DFT results

Br2I2Nb2O3 in C2, monoclinic / HSE06 / calculated Eg 1.62 eV
orthorhombic dimolybdenum carbide, under biaxial strain of +1% in the (001) plane / PBEsol / density of states within about 0.4 eV of the Fermi energy 0.565 states/eV per atom
In2PSb in P-4m2, tetragonal / PBEsol / G_VRH 24.02 GPa / E_Hill 62.50 GPa / maximum phonon frequency at Γ (simulation cell) 283.6 1/cm / excess enthalpy over a mechanical mixture of F-43m InP and F-43m InSb 49.19 meV/atom / Poisson's ratio from the Hill-averaged bulk and shear moduli 0.301 / aggregate compressional wave velocity VP 3.980 km/s
MgGeN2 in R3m, +1.5% biaxial strain in the (0001) plane / PBEsol / G_VRH 67.93 GPa / E_Hill 172.4 GPa / C11 233.5 GPa / C12 80.27 GPa / C13 53.35 GPa / C33 280.9 GPa